{"compound": "MnGaPo2", "space_group": "P-3m1", "method": "DFT (r2SCAN)", "bulk elastic modulus [GPa]": 16}
{"compound": "Ag3Zn", "space_group": "P4/mmm", "method": "DFT (r2SCAN)", "bulk elastic modulus [GPa]": 105}
{"compound": "InAl4P5", "space_group": "I-4", "method": "r2SCAN+rVV10", "bulk elastic modulus [GPa]": 87}
{"compound": "C6H8Cl2N2O2Zn", "space_group": "Pc", "method": "r2SCAN+rVV10", "bulk elastic modulus [GPa]": 17}